Crystal & Space group & Case & Functional & E$_{f}$(q = +1, E$_{F}$ = E$_{VBM}$) [eV] & E$_{f}$(q = 0, E$_{F}$ = E$_{VBM}$) [eV] \\
\hline
YMoB4 & Pbam & C on B's site, site 4h at 0.11 0.55 0.5, in the growth that favours it most & r²SCAN with HSE06 band edges & 0.30 & 0.82 \\